formula, space group, theory, "theoretical smallest direct band-gap energy Eg,dir [eV]"
tetragonal CuFe2InSe4, I-42m, HSE06 hybrid DFT, 2.08